Compound	Space group	System	Theory	Result
Ga4P3Sb	Amm2	-	DFT (r2SCAN)	min. optical phonon freq. at Γ (imag. as negative) 53.35 cm⁻¹
NbW	Fd-3m	uniaxially strained by -3% along [001]	DFT (LDA)	min. optical phonon freq. at Γ (imag. as negative) 170.3 cm⁻¹
γ-titanium monoaluminide	-	uniaxially strained by -2% along [001]	PET-MAD-S 1.6 (machine-learned potential)	min. optical phonon freq. at Γ (imag. as negative) 293.9 cm⁻¹
Ca4AsBiO	I4mm	-	DFT (r2SCAN)	min. optical phonon freq. at Γ (imag. as negative) 76.28 cm⁻¹; direction-averaged lattice contribution to the thermal conductivity at 300 K 2.950 W m-1 K-1; phonon thermal conductivity κph in the plane normal to c at 300 K 3.349 W m-1 K-1; average κL at 300 K (isotopically pure) 2.969 W m-1 K-1
AlSn3Cu2	Fmm2	-1.2% uniaxial strain along [010]	MACE-MPA-0 (machine-learned potential)	min. optical phonon freq. at Γ (imag. as negative) 54.00 cm⁻¹
Ni4AgAl5	P4/mmm	-	PET-OMat-S (machine-learned potential)	min. optical phonon freq. at Γ (imag. as negative) 63.69 cm⁻¹
β-krypton(II) fluoride	-	at a pressure of 1.5 GPa	rVV10	min. optical phonon freq. at Γ (imag. as negative) 42.50 cm⁻¹
Nb4PdAg	Cmmm	same cell size and shape as Zr4PdAg	hybrid DFT (HSE06)	min. optical phonon freq. at Γ (imag. as negative) -261.8 cm⁻¹
TiTa2WN4	P3m1	-	DFT-PBEsol	min. optical phonon freq. at Γ (imag. as negative) 101.4 cm⁻¹
rhombohedral vanadium trioxide	-	(10-10) in-plane biaxial strain of -3%	DFT-PBEsol	min. optical phonon freq. at Γ (imag. as negative) 202.5 cm⁻¹
In2AlP2As	P-3m1	-	SG4	min. optical phonon freq. at Γ (imag. as negative) 85.10 cm⁻¹
HfCo6Zn5	Cmmm	-	MACE-MPA-0 (machine-learned potential)	min. optical phonon freq. at Γ (imag. as negative) 50.45 cm⁻¹
CrGe2	I4/mmm	same cell size and shape as CrSi2	hybrid DFT (HSE06)	min. optical phonon freq. at Γ (imag. as negative) 261.0 cm⁻¹
AgInAt4	I-4	(001) in-plane biaxial strain of -0.8%	DFT-PBEsol	min. optical phonon freq. at Γ (imag. as negative) 19.66 cm⁻¹
TaRh2Zn	Pmmm	-	DFT-PBEsol	min. optical phonon freq. at Γ (imag. as negative) 106.9 cm⁻¹
SnSTe	F-43m	-	DFT (r2SCAN)	min. optical phonon freq. at Γ (imag. as negative) 41.67 cm⁻¹